{"formula": "Ti2PtS4Se2", "sg": "P3m1", "xc": "PBEsol+DMFT", "largest lasting moment of a d shell in the paramagnet [μB]": 0.036, "largest instantaneous moment of a d shell [μB]": 1.456}
{"formula": "FePt₉W₂", "sg": "P4/mmm", "xc": "PBEsol+DMFT", "largest lasting moment of a d shell in the paramagnet [μB]": 2.790, "largest instantaneous moment of a d shell [μB]": 2.897}
{"formula": "Al₃Cr", "sg": "I4/mmm", "case": "W on the Cr site, 1 out of 8", "xc": "PBEsol+DMFT", "largest lasting moment of a d shell in the paramagnet [μB]": 1.912, "largest instantaneous moment of a d shell [μB]": 2.602}
{"formula": "Ca₂Fe₃O₈Sc", "sg": "Cm", "case": "lattice fixed to that of Ca₂ScIn₃O₈", "xc": "PBEsol+DMFT", "largest lasting moment of a d shell in the paramagnet [μB]": 4.766, "largest instantaneous moment of a d shell [μB]": 4.788}
{"formula": "O₆Pt₃Tc", "sg": "Cmmm", "case": "ε_biax = +1.5% in the (010) plane", "xc": "PBEsol+DMFT", "largest lasting moment of a d shell in the paramagnet [μB]": 0.051, "largest instantaneous moment of a d shell [μB]": 1.123, "mass enhancement of the quasiparticles": 1.016}
{"formula": "CrN₃Ti₂", "sg": "I4/mmm", "case": "ε_biax = -2.25% in the (001) plane", "xc": "PBEsol+DMFT", "largest lasting moment of a d shell in the paramagnet [μB]": 1.501, "largest instantaneous moment of a d shell [μB]": 2.203}
{"formula": "As₂La₂Ni₂SiSn", "sg": "P4mm", "case": "ε_biax = +1% in the (001) plane", "xc": "PBEsol+DMFT", "largest lasting moment of a d shell in the paramagnet [μB]": 0.070, "largest instantaneous moment of a d shell [μB]": 0.976, "mass enhancement of the quasiparticles": 1.144}
{"formula": "Co3CuAl2", "sg": "P3m1", "case": "at 1.5 GPa", "xc": "PBEsol+DMFT", "largest lasting moment of a d shell in the paramagnet [μB]": 0.547, "largest instantaneous moment of a d shell [μB]": 1.511, "mass enhancement of the quasiparticles": 1.819}
{"formula": "LaMgNi₂P₂", "sg": "P3̄m1", "xc": "PBEsol+DMFT", "largest lasting moment of a d shell in the paramagnet [μB]": 0.057, "largest instantaneous moment of a d shell [μB]": 0.947, "mass enhancement of the quasiparticles": 1.201}
{"formula": "Sr2CuNiO3Se", "sg": "P4/nmm", "xc": "PBEsol+DMFT", "largest lasting moment of a d shell in the paramagnet [μB]": 1.459, "largest instantaneous moment of a d shell [μB]": 1.663}
{"formula": "Ru3PtNi2", "sg": "P3m1", "xc": "PBEsol+DMFT", "largest lasting moment of a d shell in the paramagnet [μB]": 0.381, "largest instantaneous moment of a d shell [μB]": 1.584, "mass enhancement of the quasiparticles": 1.749}
{"formula": "RhPt", "sg": "I41/amd", "xc": "PBEsol+DMFT", "largest lasting moment of a d shell in the paramagnet [μB]": 0.199, "largest instantaneous moment of a d shell [μB]": 1.310, "mass enhancement of the quasiparticles": 1.162}
{"formula": "Ag₂CsF₆Rh", "sg": "R3̄", "xc": "PBEsol+DMFT", "largest lasting moment of a d shell in the paramagnet [μB]": 0.028, "largest instantaneous moment of a d shell [μB]": 0.804}
{"formula": "α-BiFeO₃", "case": "Mn on the Bi site, 1 out of 6", "xc": "PBEsol+DMFT", "largest lasting moment of a d shell in the paramagnet [μB]": 4.739, "largest instantaneous moment of a d shell [μB]": 4.764}